DFT results

tetragonal La5Ga2Te in No. 140 by r2SCAN meta-GGA => elastic constant C11 77.3 GPa, elastic constant C12 16.7 GPa, elastic constant C13 33.2 GPa, elastic constant C33 54.5 GPa, elastic constant C44 21.0 GPa
orthorhombic PdSeS in No. 19 by r2SCAN+rVV10 => elastic constant C11 168 GPa, elastic constant C12 28.8 GPa, elastic constant C13 31.1 GPa, elastic constant C22 210 GPa, elastic constant C23 23.6 GPa, elastic constant C33 34.6 GPa